Computed values

Formula; Space group; Method; Result
Pd5Cu2Au; No. 71; r2SCAN; resistivity × MFP, worst axis 15.1 ×10⁻¹⁶ Ω m²
ordered SrIr2Sn0.5Ge1.5; No. 115; r2SCAN; resistivity × MFP, worst axis 71.1 ×10⁻¹⁶ Ω m²
NbV2Pt9; No. 123; r2SCAN; "resistivity × MFP, worst axis 27.9 ×10⁻¹⁶ Ω m²; current spin polarization 25 %"
Sc2HfGe2; No. 127; r2SCAN; resistivity × MFP, worst axis 21.1 ×10⁻¹⁶ Ω m²
SrCa2; I4/mmm; r2SCAN; "resistivity × MFP, worst axis 16.8 ×10⁻¹⁶ Ω m²; current spin polarization -5 %"
Sr2Au3Al5; No. 72; r2SCAN; resistivity × MFP, worst axis 20.3 ×10⁻¹⁶ Ω m²
MgTa5C6; C2/m; r2SCAN; resistivity × MFP, worst axis 15.4 ×10⁻¹⁶ Ω m²
BaPt2Sb2; No. 12; r²SCAN+rVV10; resistivity × MFP, worst axis 25.6 ×10⁻¹⁶ Ω m²
V5Ru6Si; No. 10; r2SCAN; resistivity × MFP, worst axis 29.7 ×10⁻¹⁶ Ω m²
ZrTi2NiPd3As4; No. 6; r2SCAN; resistivity × MFP, worst axis 163 ×10⁻¹⁶ Ω m²
NiCuBi2; No. 164; r2SCAN; resistivity × MFP, worst axis 17.7 ×10⁻¹⁶ Ω m²
Ba9In4N; No. 87; r2SCAN; resistivity × MFP, worst axis 62.9 ×10⁻¹⁶ Ω m²
CoZn; No. 123; r2SCAN; resistivity × MFP, worst axis 21.8 ×10⁻¹⁶ Ω m²